First-principles data

At the r²SCAN+rVV10 level, C7H5MnNO5 (P21/c) shows a bulk over shear modulus of 2.15, a longitudinal sound speed of 5.12 km/s, a transverse sound speed of 2.74 km/s, a mean sound speed of 3.06 km/s, a Debye temperature of 427 K and a minimum lattice thermal conductivity of 1.3 W/(m K).
According to r2SCAN, LaGa3 (P6_3/mmc) (remark: metallic, and in good metals electrons carry most of the heat) has a bulk over shear modulus of 1.59, a longitudinal sound speed of 4.37 km/s, a transverse sound speed of 2.56 km/s, a mean sound speed of 2.84 km/s, a Debye temperature of 303 K and a minimum lattice thermal conductivity of 0.68 W/(m K).
At the r2SCAN level, ordered Ba0.5Sr0.5O2 (C2/m) shows a bulk over shear modulus of 2.18, a longitudinal sound speed of 4.19 km/s, a transverse sound speed of 2.24 km/s, a mean sound speed of 2.50 km/s, a Debye temperature of 298 K and a minimum lattice thermal conductivity of 0.77 W/(m K).
According to r²SCAN+rVV10, orthorhombic BaCl2 (Pnma) has a bulk over shear modulus of 2.48, a longitudinal sound speed of 3.75 km/s, a transverse sound speed of 1.92 km/s, a mean sound speed of 2.15 km/s, a Debye temperature of 209 K and a minimum lattice thermal conductivity of 0.45 W/(m K).
According to r2SCAN, Sc4FeCo (P4/mmm) (remark: metallic, and in good metals electrons carry most of the heat) has a bulk over shear modulus of 1.74, a longitudinal sound speed of 5.40 km/s, a transverse sound speed of 3.08 km/s, a mean sound speed of 3.42 km/s, a Debye temperature of 379 K and a minimum lattice thermal conductivity of 0.89 W/(m K).
At the r2SCAN level, ordered Hg0.5Zn0.5S (Pmn2_1) shows a bulk over shear modulus of 2.86, a longitudinal sound speed of 4.00 km/s, a transverse sound speed of 1.95 km/s, a mean sound speed of 2.19 km/s, a Debye temperature of 231 K and a minimum lattice thermal conductivity of 0.55 W/(m K).
According to r2SCAN, Sc3Mn2PtGe3 (Amm2) (remark: metallic, and in good metals electrons carry most of the heat) has a bulk over shear modulus of 1.57, a longitudinal sound speed of 5.32 km/s, a transverse sound speed of 3.12 km/s, a mean sound speed of 3.46 km/s, a Debye temperature of 399 K and a minimum lattice thermal conductivity of 0.97 W/(m K).
At the r2SCAN level, Eu3Ga5 (Cmcm) (remark: metallic, and in good metals electrons carry most of the heat) shows a bulk over shear modulus of 1.39, a longitudinal sound speed of 3.73 km/s, a transverse sound speed of 2.26 km/s, a mean sound speed of 2.50 km/s, a Debye temperature of 261 K and a minimum lattice thermal conductivity of 0.56 W/(m K).